First-principles data

Crystal  Symmetry  Functional  Result
BaYb2NiO5  Immm  r2SCAN+U  shortest Ni–O distance 1.87 Å; shortest Yb–O distance 2.21 Å; shortest Ba–O distance 2.84 Å
Na3OsBr8  C222  r2SCAN+rVV10  shortest Os–Br distance 2.47 Å; shortest Na–Br distance 2.75 Å
KOsBr6  C2/c  r2SCAN+rVV10  shortest Os–Br distance 2.46 Å; shortest K–Br distance 3.32 Å
CuOsF7  Imma  DFT (r2SCAN)  shortest Cu–F distance 1.84 Å; shortest Os–F distance 1.86 Å